DFT results

InB2N2P [P3m1]
functional: HISS
density of states within about 0.4 eV of the Fermi energy: 0.155 states/eV per atom

intermetallic CaMg6Cu6 [P6/mmm, No. 191], neutral copper vacancy (V_{Cu}), supercell of 39 atoms
functional: GGA-PBEsol
density of states within about 0.4 eV of the Fermi energy: 0.415 states/eV per atom

La3AlO (lanthanum aluminum oxide) [Pm-3m, No. 221], neutral aluminum on the lanthanum site (Al_{La}), supercell of 40 atoms
functional: r²SCAN
density of states within about 0.4 eV of the Fermi energy: 0.660 states/eV per atom

HfRuRhIn [F-43m], neutral Rh-on-Hf antisite, 32-atom cell
functional: r²SCAN
remark: doubtful: the average over energy may be far from the value at the Fermi level itself, and can even change the other way
density of states within about 0.4 eV of the Fermi energy: 0.301 states/eV per atom

intermetallic Ca2CuGa3Al4 [C222, No. 21]
functional: HSE
density of states within about 0.4 eV of the Fermi energy: 0.220 states/eV per atom

Ta4NbMoC3 (tantalum niobium molybdenum carbide) [P3m1, No. 156], neutral molybdenum vacancy (V_{Mo}), supercell of 36 atoms
functional: OFR2
density of states within about 0.4 eV of the Fermi energy: 0.388 states/eV per atom

intermetallic Au6CuAl2 [Fmmm, No. 69]
functional: SOGGA
density of states within about 0.4 eV of the Fermi energy: 0.304 states/eV per atom

ordered Si0.5Sn0.5 [Fmmm, No. 69], neutral interstitial lithium atom (Li_{i}), supercell of 48 atoms
functional: mBEEF
density of states within about 0.4 eV of the Fermi energy: 0.172 states/eV per atom